crystal & space group & case & experimental value & functional & remark & result \\
\hline
VSTe & R-3m & - & - & HSE06+D3(BJ) & - & B$_{0}$ 40 GPa \\
tetragonal strontium hafnate & I4/mcm, No. 140 & -1.5% biaxial strain in the (110) plane & unstrained SrHfO3 (cubic perovskite, Pm-3m): band gap = 6.1 eV & DFT-HSE06 & - & computed band gap 5.68 eV \\
Sr$_{2}$ZnSbN & P2$_{1}$/m, No. 11 & CB electrons & - & r2SCAN with spin–orbit coupling & The undoped crystal's own electrons and holes change the coefficient by 10 μV/K or more up to 10¹⁸ per cm³ at 600 K and up to 10¹⁹ at 900 K, and the second set's often at heavier doping and lower temperature too. Those values, of which some even have their sign reversed, hang on the gap, and on giving electrons and holes the same relaxation time. r2SCAN usually makes a gap too narrow. HSE06 gives these bands a gap of 1.00 eV & thermopower S with 1e+18 carriers/cm³ at 300 K -584 uV/K; thermopower S with 1e+19 carriers/cm³ at 300 K -387 uV/K; thermopower S with 1e+20 carriers/cm³ at 300 K -198 uV/K; thermopower S with 1e+21 carriers/cm³ at 300 K -56 uV/K \\
FePb$_{3}$SeTe$_{3}$ & R3m, No. 160 & - & - & AM05 & not the ground state & total magnetic moment per atom 0.50 μB/atom \\